DFT results

[r2SCAN meta-GGA] ZrTaNb2 (P4/mmm, #123): Zr-4d N(E_F) per eV per Zr atom = 1.36, Ta-5d N(E_F) per eV per Ta atom = 0.97, Nb-4d N(E_F) per eV per Nb atom = 1.49
[r2SCAN+rVV10] Zr2NbTe4 (C2/m, #12): Zr-4d N(E_F) per eV per Zr atom = 0.83, Nb-4d N(E_F) per eV per Nb atom = 0.42, Te-5s N(E_F) per eV per Te atom = 0.004, Te-5p N(E_F) per eV per Te atom = 0.11
[r2SCAN meta-GGA] Rh2Be7 (Cmcm, #63): Rh-4d N(E_F) per eV per Rh atom = 0.55
[r2SCAN meta-GGA] Mo3Fe (Cmmm, #65): Mo-4d N(E_F) per eV per Mo atom = 0.49, Fe-3d N(E_F) per eV per Fe atom = 0.45
[r2SCAN meta-GGA] La3PdZn (C2/m): La-5d N(E_F) per eV per La atom = 1.03, La-4f N(E_F) per eV per La atom = 0.12, Pd-4d N(E_F) per eV per Pd atom = 0.17, Zn-3d N(E_F) per eV per Zn atom = 0.013
[r2SCAN meta-GGA] Pd3Pt2Cu4 (C2/m, #12): Pd-4d N(E_F) per eV per Pd atom = 0.66, Pt-5d N(E_F) per eV per Pt atom = 0.74, Cu-3d N(E_F) per eV per Cu atom = 0.28
[r2SCAN meta-GGA] NbVPt6 (P4/mmm, #123): Nb-4d N(E_F) per eV per Nb atom = 0.64, V-3d N(E_F) per eV per V atom = 1.23, Pt-5d N(E_F) per eV per Pt atom = 0.25
[r2SCAN meta-GGA] Ti4VAl3 (Pmma, #51): Ti-3d N(E_F) per eV per Ti atom = 0.68, V-3d N(E_F) per eV per V atom = 0.47, Al-3p N(E_F) per eV per Al atom = 0.16
[r2SCAN meta-GGA] Ca2Ni3AgSb4 (P-4m2): Ca-3d N(E_F) per eV per Ca atom = 0.18, Ni-3d N(E_F) per eV per Ni atom = 0.52, Ag-4d N(E_F) per eV per Ag atom = 0.071, Sb-5s N(E_F) per eV per Sb atom = 0.037, Sb-5p N(E_F) per eV per Sb atom = 0.33
[r2SCAN meta-GGA] La2OsAgC (P4/mmm): La-5d N(E_F) per eV per La atom = 0.58, La-4f N(E_F) per eV per La atom = 0.063, Os-5d N(E_F) per eV per Os atom = 0.50, Ag-4d N(E_F) per eV per Ag atom = 0.049, C-2p N(E_F) per eV per C atom = 0.12
[r2SCAN meta-GGA] RuIr2Ga4 (I4/mmm, #139): Ru-4d N(E_F) per eV per Ru atom = 0.52, Ir-5d N(E_F) per eV per Ir atom = 0.29, Ga-4s N(E_F) per eV per Ga atom = 0.055, Ga-4p N(E_F) per eV per Ga atom = 0.18
[r2SCAN meta-GGA] Sc3Ru2PtGa3 (P-62m): Sc-3d N(E_F) per eV per Sc atom = 0.60, Ru-4d N(E_F) per eV per Ru atom = 0.69, Pt-5d N(E_F) per eV per Pt atom = 0.16, Ga-4s N(E_F) per eV per Ga atom = 0.041, Ga-4p N(E_F) per eV per Ga atom = 0.49
[r2SCAN meta-GGA] La3NiAl3Sn2 (P-62m, #189): La-5d N(E_F) per eV per La atom = 0.74, La-4f N(E_F) per eV per La atom = 0.077, Ni-3d N(E_F) per eV per Ni atom = 0.97, Al-3p N(E_F) per eV per Al atom = 0.32, Sn-5s N(E_F) per eV per Sn atom = 0.025, Sn-5p N(E_F) per eV per Sn atom = 0.30
[r2SCAN meta-GGA] YMn2Al (Pmc21, #26): Y-4d N(E_F) per eV per Y atom = 0.28, Mn-3d N(E_F) per eV per Mn atom = 0.29, Al-3p N(E_F) per eV per Al atom = 0.17
[r2SCAN meta-GGA] Ag2Au8Sb (P4/mmm, #123): Ag-4d N(E_F) per eV per Ag atom = 0.050, Au-5d N(E_F) per eV per Au atom = 0.10, Sb-5s N(E_F) per eV per Sb atom = 0.069, Sb-5p N(E_F) per eV per Sb atom = 0.71
[r2SCAN+rVV10] Y6Te2S (C2/m, #12): Y-4d N(E_F) per eV per Y atom = 0.96, Te-5s N(E_F) per eV per Te atom = 0.014, Te-5p N(E_F) per eV per Te atom = 0.075, S-3p N(E_F) per eV per S atom = 0.067